DFT results

compound & symmetry & system & functional & remark & result & experimental value \\
\hline
Sr3InAlO6 & R-3c & - & DFT (r2SCAN) & - & strongest infrared line 323 cm-1; strongest infrared line's intensity 1994 km/mol; total infrared intensity 7233 km/mol; highest polar longitudinal frequency 627 cm-1 & - \\
Sr$_{2}$VO(PO$_{4}$)$_{2}$ & Cc & (1 0 $\bar{1}$) slab, terminated by 2 O over O, from the bulk band edges & hybrid DFT (HSE06) & - & surface ionization energy 7.03 eV & - \\
BaCaZnSe$_{3}$ & Cmcm & - & r2SCAN+rVV10 shifted to the HSE06 gap & - & refractive index at 589 nm (along a) 2.49; refractive index at 589 nm (along b) 2.47; refractive index at 589 nm (along c) 2.48 & - \\
Sc$_{2}$Pd$_{2}$Au & P4/mbm & - & DFT (r2SCAN) & - & electrons per atom (filled shells, Sc 3d) 1.7; band centre from the Fermi level (filled shells, Sc 3d) -2.58 eV; electrons per atom (filled shells, Pd 4d) 9.3; band centre from the Fermi level (filled shells, Pd 4d) -3.70 eV; electrons per atom (filled shells, Au 5d) 9.7; band centre from the Fermi level (filled shells, Au 5d) -4.59 eV & - \\
LaAuBi & C2/m & - & r2SCAN+rVV10 & - & states at the Fermi level 0.33 per eV per atom & - \\
K$_{2}$CoF$_{2}$Br$_{2}$ & C2/m & - & CHGNet 0.3.0 (machine-learned potential) & without LO-TO splitting & highest zone-center phonon 357 cm⁻¹ & - \\
TiO$_{2}$ & Pmmn & - & r2SCAN+rVV10 & doubtful: it includes the strain energy of another functional's geometry & formation energy -3.32 eV per atom & TiO2 (orthorhombic): formation enthalpy -912 kJ/mol (293 K) \\
SnP$_{2}$O$_{6}$ & Cc & - & DFT (r2SCAN) & - & electron effective mass 1.50 electron masses & - \\
SrCu$_{4}$TiO(PO$_{4}$)$_{4}$ & P42$_{1}$2 & - & DFT (r2SCAN) & - & bulk modulus 84 GPa & - \\
YBO$_{2}$Se & Cmc2$_{1}$ & 300 K & DFT (r2SCAN) & - & median speed (heat carriers) 3.6 km/s & - \\
Mo$_{2}$TeSe$_{2}$S & P3m1 & electrons in the conduction band & r2SCAN+SOC & The undoped crystal's own electrons and holes change the coefficient by 10 μV/K or more up to 10²⁰ per cm³ at 300 K, up to 10²⁰ at 600 K and up to 10²⁰ at 900 K, and the second set's often at heavier doping and lower temperature too. Those values, of which some even have their sign reversed, hang on the overlap, and on giving electrons and holes the same relaxation time. r2SCAN can close a real gap. HSE06 gives these bands no gap & Seebeck coefficient at 600 K (doping 1e+18 per cm³) 12 μV/K; Seebeck coefficient at 600 K (doping 1e+20 per cm³) -23 μV/K & - \\
YSc$_{5}$S$_{6}$ & C2/m & - & DFT (r2SCAN) & - & elastic constant (C44) 84.7 GPa; elastic constant (C55) 83.7 GPa; elastic constant (C66) 59.6 GPa; elastic constant (C15) -34.5 GPa; elastic constant (C25) 34.7 GPa; elastic constant (C35) 0.0 GPa & - \\
BaPaPO$_{2}$ & P4mm & - & DFT (r2SCAN) & - & electron mass (in the ab plane) 10 m_e; electron mass (along c) 21 m_e & - \\
TlHgO & C2/m & 300 K & r2SCAN+rVV10 & - & lattice thermal conductivity 2.0 W/(m K); isotopically pure lattice thermal conductivity 2.0 W/(m K); lattice thermal conductivity in 100 nm grains 1.6 W/(m K); lattice thermal diffusivity 1.2 mm²/s; isochoric heat capacity 1.66 MJ/(m³ K); heat capacity weighted anharmonic linewidth percent of frequency 3.5 & - \\
Ga$_{3}$AlAs$_{4}$ & P3m1 & - & DFT (PBEsol) & - & volume 23.0 Å³ per atom & - \\
MgTi2O5 & C2/c & - & DFT (r2SCAN) & - & shear modulus 89.0 GPa; Young's modulus 229 GPa; Poisson ratio 0.28; density 3.95 g/cm³; hydrostatic bulk modulus 176 GPa; universal anisotropy index 0.23 & MgTi2O5 (Cmcm): Young's modulus 250 GPa (298 K), density 3.58 g/cm³; MgTi2O5 (karrooite, pseudobrookite type, Cmcm): bulk modulus 158 GPa (disordered cations, isothermal, K' fixed at 4, high-pressure X-ray diffraction) \\